First-principles data

Cs4P2Se9 (space group C2/c)
functional: AMSET without the carriers' screening of phonons (r2SCAN's bands fitted to HSE06's, with spin-orbit coupling)
relative contribution of polar optical phonons to hole scattering in the pure crystal at 600 K: 97 %
p-type power factor anisotropy at 600 K (AMSET, best-axis peak over worst-axis value at the same doping): 2.1
maximum p-type power factor along the best axis at 600 K from AMSET: 0.3 μW/(cm K²)
electrical conductivity σ computed with AMSET for 10¹⁹ cm⁻³ hole doping at 600 K: 0.00 S/cm
hole drift mobility μ computed using AMSET at a carrier density of 10¹⁹ cm⁻³ and 600 K: 0.0 cm² V⁻¹ s⁻¹